DFT results

| crystal | space group | theory | remark | result |
|---|---|---|---|---|
| Cs$_{2}$SeS | P2$_{1}$/c, No. 14 | r²SCAN+rVV10 | - | unit cell volume 630.9 Å³; number of formula units Z 4 |
| Co$_{2}$AlGe$_{2}$ | P$\bar{3}$m1, No. 164 | BLYP | - | unit cell volume (Z = 1) 72.92 Å³ |
| Ba$_{2}$NiGa | R3m, No. 160 | PBEsol | - | unit cell volume (hexagonal axes) 409.9 Å³; number of atoms in the cell 12 |
| LiMn$_{4}$Co$_{3}$O$_{12}$ | Im$\bar{3}$, No. 204 | PBE+U | - | cell volume V (40 atoms) 395.2 Å³ |
| Ca$_{7}$Cu$_{16}$NiO$_{32}$ | P2, No. 3 | r²SCAN+U | - | cell volume (56 atoms) 602.6 Å³; volume per atom 10.76 Å³ |
| SrCd3O4 | Pm-3m | r²SCAN+rVV10 | - | volume of the conventional unit cell 110.9 Å³; number of formula units Z 1 |
| Rh$_{2}$IrPt | R$\bar{3}$m, No. 166 | r2SCAN | - | conventional cell volume (hexagonal axes) 170.9 Å³; number of atoms in the cell 12; volume per atom 14.24 Å³ |
| CoNi$_{3}$Si$_{4}$ | Pm, No. 6 | CHGNet 0.3.0 (machine-learned potential) | doubtful: it relaxed to a cell whose proportions differ from the given one's by over 8% | unit cell volume 96.32 Å³; number of atoms in the cell 8 |
| Pt$_{2}$FeNi | Imm2, No. 44 | PBEsol | - | volume of the conventional unit cell 105.7 Å³; number of formula units Z 2 |
| RbLaMn$_{4}$As$_{4}$ | C2/m, No. 12 | PBE | - | conventional cell volume (20 atoms) 428.0 Å³ |
| MgAgInSi | Cm, No. 8 | r2SCAN | - | volume of the conventional unit cell 165.7 Å³; number of atoms in the cell 8; volume per atom 20.71 Å³ |
| Fe$_{3}$Ni | P4/mmm, No. 123 | r2SCAN | - | conventional cell volume 46.32 Å³; number of atoms in the cell 4; volume per atom 11.58 Å³ |
| BeZn$_{2}$SSe$_{2}$ | Imm2, No. 44 | r2SCAN | - | unit-cell volume 237.1 Å³; number of formula units Z 2 |
| Au$_{2}$ZnSiTe$_{4}$ | I$\bar{4}$, No. 82 | optPBE-vdW | - | volume of the conventional unit cell (16 atoms) 490.1 Å³ |
| HoAl2 | P6/mmm | r2SCAN | - | volume of the conventional unit cell 61.44 Å³; number of atoms in the cell 3 |
| InAl$_{3}$Bi$_{4}$ | Cm, No. 8 | r2SCAN | - | cell volume V (16 atoms) 540.0 Å³ |